Calculated properties

Within HSE06, stannous sulfide (SnS) in P212121 is found to have a computed direct gap Eg^dir of 1.87 eV, a computed band gap including spin-orbit coupling of 1.71 eV and a computed Eg^dir (with SOC) of 1.80 eV. In the lab, SnS (Pnma) shows a band gap of 1.09 eV. In the lab, SnS (α, orthorhombic) shows a smallest direct gap of 1.3 eV. Within HSE06, TaMnCoAl intermetallic in F-43m is found to have a computed direct gap Eg^dir of 1.58 eV, a computed band gap including spin-orbit coupling of 1.33 eV and a computed Eg^dir (with SOC) of 1.33 eV.